Within a learned potential (on structures that it relaxed and DFT didn't), Ca2(BO3)F (Pnma) (ion: F, by: vacancy, directions: 1) is found to have a F vacancy migration barrier along the lowest-energy path (machine-learning potential) of 0.74 eV.